DFT results

r²SCAN run on Zn₂EuSi₂O₇ (space group Cmcm), Mössbauer hyperfine parameters of 151Eu finished: Eu Mössbauer shift δ (w.r.t. EuF₃) = -13.8 mm/s, eQV_zz(Eu) = 23.20 mm/s, electric field gradient (EFG) V_zz at europium nuclei = 18.5 ×10²¹ V/m², quadrupole asymmetry parameter for europium = 0.31
r2SCAN+rVV10 run on EuICl (space group Pnma), Mössbauer hyperfine parameters of 151Eu finished: Eu Mössbauer shift δ (w.r.t. EuF₃) = -14.5 mm/s, eQV_zz(Eu) = 3.50 mm/s, electric field gradient (EFG) V_zz at europium nuclei = 2.79 ×10²¹ V/m², quadrupole asymmetry parameter for europium = 0.11
r²SCAN run on EuSc(BO3)2 (space group R-3), 151Eu Mössbauer spectrum finished: Eu Mössbauer shift δ (w.r.t. EuF₃) = 1.2 mm/s